formula, space group, functional, hole mass within layers [m_e], hole density of states mass [m_e], effective density of valence states at 300 K [per cm³], distance to the next valence band of its spin [eV], distance to the valence top of the other spin [eV]
CuPuBr6, C2/m, r2SCAN+rVV10, 1.6, 5.4, 3.2e+20, 0.15, 0.05
C₁₅H₁₂CoN₆O₃, "P1̄, No. 2", r2SCAN+rVV10, 2.0, 2.6, 1.1e+20, 0.11, 0.05
MnZrF6, C2/m, r2SCAN+U+rVV10, 1.5, 5.2, 3e+20, 0.30, 2.85
PuBr₃, "C2/m, No. 12", r2SCAN+rVV10, 6.6, 4.2, 2.2e+20, 0.03, 1.09